Calculated properties

Calculations on Ni5Pu (P6/mmm) with GGA-PBEsol yield a density of states within about 0.4 eV of the Fermi level of 1.898 states/eV per atom, a spin polarisation near the Fermi level of 71.04 % and a largest spin moment on one atom of 4.461 μB. Calculations on Hf3TiSe5Te3 (P3m1) (at 4 GPa) with LAK yield a density of states within about 0.4 eV of the Fermi level of 0.265 states/eV per atom. Calculations on Zr3PdPt2Zn3In3 (Imm2) (at 10 GPa) with vdW-DF2 yield a density of states within about 0.4 eV of the Fermi level of 0.398 states/eV per atom. Calculations on Au3NbTe4 (Ima2) with GGA-PBEsol yield a density of states within about 0.4 eV of the Fermi level of 0.482 states/eV per atom and an energy relative to the P-43m order of 160.6 meV/atom. Calculations on a neutral Ca-on-Bi antisite defect in Bi2CaO8Ru (P2/m) (calculated in a cell of 24 atoms) with SOGGA yield a density of states within about 0.4 eV of the Fermi level of 0.361 states/eV per atom. Calculations on 4Hb-TaS2 (P63/mmc) with MGGAC yield a density of states within about 0.4 eV of the Fermi level of 0.513 states/eV per atom. With HSE06 hybrid DFT, we obtain for Co3PdSe4S4 (C2/m) a density of states within about 0.4 eV of the Fermi level of 0.307 states/eV per atom. Calculations on a neutral Zr-on-Hf antisite defect (site 1 of 2) in Al4C6Hf2Zr (R3m) (calculated in a cell of 52 atoms) with mBEEF yield a density of states within about 0.4 eV of the Fermi level of 0.119 states/eV per atom. With HSE06 hybrid DFT, we obtain for a neutral Ru vacancy in Zr6RuIn (R-3) (32-atom cell) a density of states within about 0.4 eV of the Fermi level of 0.742 states/eV per atom. Calculations on Ta2Sn3Te10 (P-3m1) with rev-vdW-DF2 yield a density of states within about 0.4 eV of the Fermi level of 0.645 states/eV per atom. Calculations on a neutral Mg-on-Co antisite defect in Al3CoMg2 (P6_3/mmc) (calculated in a cell of 36 atoms) with GGA-PBEsol yield a density of states within about 0.4 eV of the Fermi level of 0.426 states/eV per atom. Calculations on Ga substituting for Si in BaZnSi (P63/mmc) (12.5% Ga) with DFT-LDA yield a density of states within about 0.4 eV of the Fermi level of 0.518 states/eV per atom. Calculations on Mo4Ta (I4/mmm) with rVV10 yield a density of states within about 0.4 eV of the Fermi level of 0.507 states/eV per atom. With HISS, we obtain for Si replacing C in C2SSc4Se (P-6m2) (1 in every 8 substituted) a density of states within about 0.4 eV of the Fermi level of 0.029 states/eV per atom. Calculations on WTi3O8 (Immm) (-2.4% biaxial strain in the (001) plane) with r2SCAN meta-GGA (remark: doubtful: the average over energy may be far from the value at the Fermi level itself, and can even change the other way) yield a density of states within about 0.4 eV of the Fermi level of 0.364 states/eV per atom. With r2SCAN meta-GGA, we obtain for cubic perovskite BaNbO3 (Pm-3m) a density of states within about 0.4 eV of the Fermi level of 0.253 states/eV per atom. With HSE06 hybrid DFT, we obtain for Ni5Zn7Zr (C2) a density of states within about 0.4 eV of the Fermi level of 0.394 states/eV per atom. With SOGGA, we obtain for In replacing Zn in Ni9TaZn2 (P4/mmm) (1 in every 8 substituted) a density of states within about 0.4 eV of the Fermi level of 0.978 states/eV per atom, a spin polarisation near the Fermi level of -26.15 %, a net spin moment of the cell of 6.502 μB and a largest spin moment on one atom of 0.398 μB. Calculations on GeIn2STe2 (Fmm2) with r2SCAN meta-GGA yield a density of states within about 0.4 eV of the Fermi level of 0.385 states/eV per atom. With r2SCAN+rVV10, we obtain for Au2Ge7La4Ni6Si (I-42m) a density of states within about 0.4 eV of the Fermi level of 0.522 states/eV per atom. With OFR2, we obtain for a neutral missing C atom in CN2Nb2W (P-6m2) (calculated in a cell of 24 atoms) a density of states within about 0.4 eV of the Fermi level of 0.377 states/eV per atom. With GGA-PBEsol, we obtain for Ge replacing Ga (next to 3 Pd, 2 Pt and 6 Ti) in Ga2PdPtTi2 (P-6m2) (1 in every 12 substituted) a density of states within about 0.4 eV of the Fermi level of 0.681 states/eV per atom. With r2SCAN meta-GGA, we obtain for Hg2Mg4STe5 (P3m1) (at p = 2 GPa) a density of states within about 0.4 eV of the Fermi level of 0.240 states/eV per atom. With GGA-PBEsol, we obtain for delta-tungsten mononitride (P-6m2) a density of states within about 0.4 eV of the Fermi level of 0.525 states/eV per atom.